DFT results

rVV10 predicts that C₆H₈Cl₂N₂Ni (P2/c) has a volume of the unit cell of 411.7 Å³ and a number of formula units Z of 2.
r2SCAN+rVV10 predicts that HfMoSe₃Te (P3m1) has a volume of the unit cell of 143.5 Å³ and a number of formula units Z of 1.
PET-OMat-S (machine-learned potential) gives K3TaSeTe3 (R3m) a unit cell volume (hexagonal axes, 24 atoms) of 942.8 Å³.
r²SCAN predicts that chalcopyrite ZnSnP2 (I-42d) has a cell volume of 361.4 Å³ and a number of atoms in the cell of 16.
MACE-MPA-0 (machine-learned potential) predicts that C40 NbSi₂ (P6₄22) has a conventional cell volume (Z = 3) of 132.1 Å³ and a volume per atom of 14.68 Å³.
GGA-PBE gives SbGaPAs (R3m) a volume of the conventional unit cell (hexagonal axes) of 351.9 Å³ and a number of formula units Z of 3.
LDA predicts that TaV3 (Fm-3m) has a conventional cell volume of 219.5 Å³ and a number of formula units Z of 4.
PET-OMat-S (machine-learned potential) predicts that Sr₃RuFe₂O₉ (P3̄m1) has a conventional cell volume (Z = 1) of 186.3 Å³ and a volume per atom of 12.42 Å³.
r²SCAN predicts that NbTa₃O₈ (Cm) has a unit cell volume of 312.1 Å³, a number of atoms in the cell of 24 and a volume per atom of 13.00 Å³.
HSE predicts that Y₃PSbAs (C2/m) has a unit-cell volume of 613.6 Å³ and a number of atoms in the cell of 24.
r²SCAN predicts that PdGe₂ (Pnnm) has a unit cell volume (6 atoms) of 105.5 Å³.
PET-OMat-S (machine-learned potential) predicts that Hf₃MoC₂N₂ (R3̄m) has a cell volume (hexagonal axes) of 277.4 Å³ and a number of formula units Z of 3.
MACE-MPA-0 (machine-learned potential) gives CuMgO₂ (P6̄m2) a volume of the conventional unit cell of 44.74 Å³, a number of atoms in the cell of 4 and a volume per atom of 11.19 Å³.
GGA-PBE gives NaBiS₂ (Fdd2) a cell volume V of 785.7 Å³, a number of atoms in the cell of 32 and a volume per atom of 24.55 Å³.
r²SCAN gives Ti3C2Al (P63/mmc) a cell volume V (12 atoms) of 152.0 Å³.
r2SCAN+rVV10 gives Sr₃AlSb₃ (Pnma) a unit-cell volume of 932.1 Å³ and a number of formula units Z of 4.